Simulation summary

[r2SCAN+rVV10] Tl4Cu3Br10 (No. 139): N(E_F) with SOC = 0.37 per eV per atom
[r2SCAN with spin–orbit coupling] CsNa2SbBr6 (R3): spin splitting of the valence band = 78 meV, conduction-band spin splitting = 130 meV
[r2SCAN meta-GGA] AgCd2AlTe4 (No. 121) (remark: signs depend on the cell's orientation): second-order NLO tensor element d14 = -56.2 pm/V
[r2SCAN meta-GGA] Ca2PdF6 (P42/mnm): MFA critical temperature T_c = 5.0 K, Θ_CW = -4.5 K, bandwidth of spin-wave excitations = 1.3 meV, maximum spin-wave velocity = 1.1 km s⁻¹
[HISS] TiMoAlC(11-20) slab (No. 186), 6.0 Å thick film (remark: doubtful: it includes the strain energy of another functional's geometry): surface formation energy = 2.8 J/m^2
[r2SCAN+rVV10 with HSE06 band edges] P2_1/c LaTaO4(100)/I-42d CuInS2(110) interface: VBM of LaTaO4 relative to CuInS2 = -2.84 eV, CBM of LaTaO4 relative to CuInS2 = 0.968 eV
[r2SCAN meta-GGA] Ti3Rh2Cu (No. 65): 400–700 nm absorption cross section per volume of a sphere in water in the small-particle limit = 14 μm²/μm³, 700–1350 nm absorption cross section per volume of a sphere in water in the small-particle limit = 5.3 μm²/μm³
[r2SCAN meta-GGA] Sr2YAg (No. 99): EFG asymmetry (Y) = 0.00, EFG asymmetry (Ag) = 0.00
[r2SCAN meta-GGA] Ti3Te (Pm-3n): bulk modulus B_0 = 125 GPa
[r2SCAN meta-GGA] MgRuZn (No. 74): calculated energy band gap = 0.0 eV
[r2SCAN meta-GGA] Eu4CmO(BO3)3 (Cm): average electron effective mass = 0.88 m₀
[MACE-MPA-0 (machine-learned potential)] Na2CdHfSe2Te2 (Fmm2): lowest zone-centre optic mode frequency (negative when imaginary) = 35.07 cm⁻¹
[r2SCAN meta-GGA] Sc5PS4 (No. 71): bulk modulus B_0 = 105 GPa
[PET-OMAD-S (machine-learned potential)] AgMg2GaO4 (I-42m), +3.38% shear strain between [001] and [100]: lowest zone-centre optic mode frequency (negative when imaginary) = 82.39 cm⁻¹
[r2SCAN with HSE06 band edges] tetragonal PbTiO3 (No. 99), Fe(i) center (remark: further charges may be stable): unpaired electron count at charge +4 = 4, unpaired electron count at charge +3 = 3, unpaired electron count at charge +2 = 2, unpaired electron count at charge +1 = 1, unpaired electron count at charge 0 = 0.00
[r2SCAN+rVV10] Pmc2_1 AlGaN2(010) [wurtzite (10-10)]/Fddd Ag2SeO4(001) junction: interfacial work of separation = 1.80 J/m^2, shortest interatomic distance across the interface = 1.97 angstrom, dipole-induced potential shift at the interface = -0.63 eV
[r2SCAN meta-GGA] NiPt (No. 65): ρλ along the worst axis = 9.98 ×10⁻¹⁶ Ω m², spin polarization P of the electric current = 25 %
[r2SCAN meta-GGA] Sc32MgSb31 (No. 229): calculated density = 5.73 g/cc, energy relative to the most stable decomposition products = 409 meV/atom, crystal binding energy relative to isolated atoms = 3.96 eV atom⁻¹, electronic density of states at the Fermi level N(E_F) = 0.99 per eV per atom
[r2SCAN+rVV10] C22H17N (No. 5): energy above the convex hull = 170 meV/atom, crystal binding energy relative to isolated atoms = 5.33 eV atom⁻¹, calculated density = 1.32 g/cc
[r2SCAN meta-GGA] Zr2CoPdZn (No. 11): G = 34.6 GPa, E = 95.1 GPa, Poisson ratio = 0.38, calculated density = 8.10 g/cc, bulk modulus = 127 GPa
[r2SCAN+rVV10] Ga(010) on MoB2(01−12) (rhombohedral MoB2 structure): interfacial work of separation = 2.80 J/m^2, contact angle (CA) = 0 degrees, separation between the metal and substrate slabs = 1.40 angstrom
[DFT (PBEsol)] Cd3PbS2Te2 (No. 160): calculated smallest direct gap = 0.303 eV
[r2SCAN+rVV10 with HSE06 band edges] ZrGeTe4 (Cmc21), Ge vacancy: (0/1−) CTL above the VBM = 0.49 eV, (0/1−) CTL below the CBM = 0.25 eV, (1−/2−) CTL above the VBM = 0.59 eV, (1−/2−) CTL below the CBM = 0.16 eV
[r2SCAN+U] MnUO4 (Imma): G = 53 GPa, E = 134 GPa